DFT results

Hf2TiNbN (space group P4/mmm) by DFT (r2SCAN) -> ⟨ε_2^inter⟩ (800–2500 nm) 38